According to GGA-PBEsol, Cd2SnPbP3Sb (space group P1) has a cell volume V (8 atoms) of 222.9 Å³ and a volume per atom of 27.86 Å³.
At the r²SCAN level, SiO2 (space group C2/m) shows a cell volume V (96 atoms) of 1897 Å³.
According to r²SCAN, Li2AuF5 (lithium gold fluoride) (space group I4/m) has a cell volume V (32 atoms) of 436.2 Å³.
At the MACE-MPA-0 (machine-learned potential) level, MgZn5S4Se2 (space group P3m1) shows a cell volume V (12 atoms) of 262.9 Å³.
According to PET-OMAD-S+D3(BJ) (machine-learned potential), ordered Ba2PdTe0.25S0.75 (space group C2/m) has a cell volume V (32 atoms) of 1018 Å³.
According to DFT-LDA, Mg2Sc6O (magnesium scandium oxide) (space group Fm-3m) has a cell volume V (36 atoms) of 699.8 Å³ and a volume per atom of 19.44 Å³.
At the GGA-PBEsol level, LuY2Fe9 (space group R-3m) shows a cell volume V (hexagonal axes, Z = 3) of 505.5 Å³ and a volume per atom of 14.04 Å³.
According to r²SCAN, ordered Mg0.75Cd0.25Se (space group R-3m) has a cell volume V (hexagonal axes) of 507.7 Å³ and a number of atoms in the cell of 24.
At the r²SCAN level, NiRh4Ge2 (nickel rhodium germanide) (space group R-3m) shows a cell volume V (hexagonal axes) of 296.7 Å³, a number of atoms in the cell of 21 and a volume per atom of 14.13 Å³.
At the r²SCAN level, CaAl2Si2 (calcium aluminum silicide) (space group P-3m1) shows a cell volume V of 105.0 Å³ and a number of atoms in the cell of 5.
At the r2SCAN+D3(BJ)-ATM level, intermetallic TaNb3W5 (space group Imm2) shows a cell volume V of 298.2 Å³ and a number of atoms in the cell of 18.
According to rev-vdW-DF2, PbSiCSn (space group P3m1) has a cell volume V (12 atoms) of 243.3 Å³ and a volume per atom of 20.27 Å³.
According to r²SCAN, ZnGeN2 (zinc germanium nitride) (space group P2_1/c) has a cell volume V (16 atoms) of 191.2 Å³.
According to PBEsol+D3(BJ), In3Ga3S3Te2Se (space group P31m) has a cell volume V (12 atoms) of 303.7 Å³.
At the vdW-DF3-opt2 level, intermetallic Mg4PdRh (space group Cmmm) shows a cell volume V (Z = 2) of 209.3 Å³.
According to r²SCAN, PbCd2NpO6 (space group R3) has a cell volume V (hexagonal axes, Z = 3) of 453.0 Å³ and a volume per atom of 15.10 Å³.
At the r²SCAN level, ScRuP (scandium ruthenium phosphide) (space group P-62m) shows a cell volume V (9 atoms) of 134.0 Å³.
According to PET-OMat-S (machine-learned potential), NdAlH6 (neodymium aluminum hydride) (space group R-3m) has a cell volume V (hexagonal axes) of 222.5 Å³ and a number of formula units Z of 3.
According to GGA-PBEsol, Na2LiInBr2Cl4 (space group P1) has a cell volume V of 264.2 Å³ and a number of atoms in the cell of 10.
According to GGA-PBEsol, HfOsSi (hafnium osmium silicide) (space group P-62m) has a cell volume V (9 atoms) of 138.6 Å³.
According to HSE, intermetallic TaV2Mn (space group Immm) has a cell volume V of 108.9 Å³ and a number of formula units Z of 2.
At the GGA-PBE level, Heusler ScCu2In shows a cell volume V (16 atoms) of 265.7 Å³.
According to r²SCAN, ZrGaAlGe (zirconium gallium aluminum germanide) (space group I-4m2) has a cell volume V (8 atoms) of 137.8 Å³ and a volume per atom of 17.22 Å³.
At the PBE+D3(BJ) level, BiTaTe4 (bismuth tantalum telluride) (space group P-6m2) shows a cell volume V (Z = 1) of 169.6 Å³.